Calculations on tetragonal InGaP2 (112) [zincblende (110)]/tetragonal AlInAs2 (100) [zincblende (110)], lattice match 4 with r2SCAN+rVV10 with dielectric-dependent hybrid r2SCAN band edges (remark: not checked against measurements) yield a band offset VBM(InGaP2) − VBM(AlInAs2) of -0.23 eV and a band offset CBM(InGaP2) − CBM(AlInAs2) of 0.08 eV.
With r2SCAN+rVV10 with HSE06 band edges, we obtain for cubic CoO (100)/orthorhombic Al4CO4 (010) a band offset VBM(CoO) − VBM(Al4CO4) of 2.56 eV and a band offset CBM(CoO) − CBM(Al4CO4) of 0.96 eV.
Calculations on hexagonal CdS (11-20)/rock-salt HoN (100) with r2SCAN+rVV10 with HSE06 band edges (remark: 4f levels left out) yield a band offset VBM(CdS) − VBM(HoN) of -1.01 eV and a band offset CBM(CdS) − CBM(HoN) of 0.36 eV.
With r2SCAN+rVV10 with HSE06 band edges, we obtain for cubic SrCl2 (111)/hexagonal MoTe2 (0001) a band offset VBM(SrCl2) − VBM(MoTe2) of -3.07 eV and a band offset CBM(SrCl2) − CBM(MoTe2) of 2.37 eV.
Calculations on cubic MgTe2 (110)/orthorhombic SrV2O6 (001) with r2SCAN+rVV10 with HSE06 band edges yield a band offset VBM(MgTe2) − VBM(SrV2O6) of 3.41 eV and a band offset CBM(MgTe2) − CBM(SrV2O6) of 0.94 eV.
With r2SCAN+rVV10 with HSE06 band edges, we obtain for orthorhombic Ag3AsS4 (110)/hexagonal ZnO (10-10) a band offset VBM(Ag3AsS4) − VBM(ZnO) of 0.979 eV and a band offset CBM(Ag3AsS4) − CBM(ZnO) of 0.0461 eV.
With r2SCAN+rVV10 with HSE06 band edges, we obtain for α-AlAsO4 (0001)/trigonal SnS2 (0001) a band offset VBM(AlAsO4) − VBM(SnS2) of -1.22 eV and a band offset CBM(AlAsO4) − CBM(SnS2) of 2.72 eV.
With r2SCAN+rVV10 with HSE06 band edges, we obtain for cubic YNiBi (110)/tetragonal ZnSnP2 (110) a band offset VBM(YNiBi) − VBM(ZnSnP2) of 0.84 eV and a band offset CBM(YNiBi) − CBM(ZnSnP2) of -0.65 eV.
With r2SCAN+rVV10 with HSE06 band edges, we obtain for trigonal BeF2 (10-10)/InSe (0001) [P63/mmc] a band offset VBM(BeF2) − VBM(InSe) of -6.21 eV and a band offset CBM(BeF2) − CBM(InSe) of 3.73 eV.
With r2SCAN+rVV10 with HSE06 band edges, we obtain for hexagonal CdS (10-10)/tetragonal Ba3In2O6 (001) a band offset VBM(CdS) − VBM(Ba3In2O6) of 0.21 eV and a band offset CBM(CdS) − CBM(Ba3In2O6) of 0.29 eV.
Calculations on hexagonal InN (0001)A/rhombohedral KPrS2 (0001) with r2SCAN+rVV10 with HSE06 band edges (remark: 4f levels left out) yield a band offset VBM(InN) − VBM(KPrS2) of 0.473 eV and a band offset CBM(InN) − CBM(KPrS2) of -1.92 eV.
With r2SCAN+rVV10 with HSE06 band edges, we obtain for orthorhombic ScAlN2 (100) [wurtzite (11-20)]/tetragonal HgCdTe2 (100) [zincblende (110)] a band offset VBM(ScAlN2) − VBM(HgCdTe2) of -0.653 eV and a band offset CBM(ScAlN2) − CBM(HgCdTe2) of 3.12 eV.
Calculations on α-BiNbO4 (010)/tetragonal Ba3SiO5 (110) with r2SCAN+rVV10 with HSE06 band edges yield a band offset VBM(BiNbO4) − VBM(Ba3SiO5) of -1.11 eV and a band offset CBM(BiNbO4) − CBM(Ba3SiO5) of -1.91 eV.
Calculations on rhombohedral NdAlO3 (0001)/trigonal SrSb2O6 (11-20) with r2SCAN+rVV10 with HSE06 band edges (remark: 4f levels left out) yield a band offset VBM(NdAlO3) − VBM(SrSb2O6) of 0.86 eV and a band offset CBM(NdAlO3) − CBM(SrSb2O6) of 1.68 eV.
Calculations on cubic AlP (100)/tetragonal CaHCl (001) with r2SCAN+rVV10 with HSE06 band edges yield a band offset VBM(AlP) − VBM(CaHCl) of 2.09 eV and a band offset CBM(AlP) − CBM(CaHCl) of -0.57 eV.
Calculations on trigonal SnSe2 (0001)/trigonal Te (10-10) with r2SCAN+rVV10 with HSE06 band edges yield a band offset VBM(SnSe2) − VBM(Te) of -1.28 eV and a band offset CBM(SnSe2) − CBM(Te) of -0.42 eV.
Calculations on Pnnm RuAs2(010) on P63/mmc AgCoO2(10-14) with r2SCAN+rVV10 with HSE06 band edges yield a band offset VBM(RuAs2) − VBM(AgCoO2) of 0.33 eV and a band offset CBM(RuAs2) − CBM(AgCoO2) of -1.47 eV.
With r2SCAN+rVV10 with HSE06 band edges, we obtain for Pnma CaZrO3(010) on Fm-3m GeTe(110) a band offset VBM(CaZrO3) − VBM(GeTe) of -3.73 eV and a band offset CBM(CaZrO3) − CBM(GeTe) of 1.62 eV.
With r2SCAN+rVV10 with HSE06 band edges, we obtain for triclinic HfZrO4 (101) [baddeleyite (-101)]/orthorhombic AlInN2 (110) [wurtzite (10-10)] a band offset VBM(HfZrO4) − VBM(AlInN2) of -1.29 eV and a band offset CBM(HfZrO4) − CBM(AlInN2) of 1.56 eV.
Calculations on rhombohedral RbLuO2 (10-14)/tetragonal BaTiO3 (210) with r2SCAN+rVV10 with HSE06 band edges yield a band offset VBM(RbLuO2) − VBM(BaTiO3) of 0.665 eV and a band offset CBM(RbLuO2) − CBM(BaTiO3) of 2.55 eV.
Calculations on tetragonal WO3 (001)/tetragonal MgAs4 (100) with r2SCAN+rVV10 with HSE06 band edges yield a band offset VBM(WO3) − VBM(MgAs4) of -1.76 eV and a band offset CBM(WO3) − CBM(MgAs4) of -1.50 eV.
Calculations on Cmm2 V2MoO8(010) on Cmcm Ta3N5(001) with r2SCAN+rVV10 with HSE06 band edges yield a band offset VBM(V2MoO8) − VBM(Ta3N5) of -1.44 eV and a band offset CBM(V2MoO8) − CBM(Ta3N5) of -1.72 eV.
With r2SCAN+rVV10 with HSE06 band edges, we obtain for tetragonal MgF2 (101)/tetragonal CuInSe2 (101), lattice match 2 a band offset VBM(MgF2) − VBM(CuInSe2) of -5.57 eV and a band offset CBM(MgF2) − CBM(CuInSe2) of 3.32 eV.
Calculations on Ruddlesden-Popper Ba2ZrS4 (001)/tetragonal AgIn5Se8 (001) with r2SCAN+rVV10 with HSE06 band edges yield a band offset VBM(Ba2ZrS4) − VBM(AgIn5Se8) of 0.194 eV and a band offset CBM(Ba2ZrS4) − CBM(AgIn5Se8) of 0.374 eV.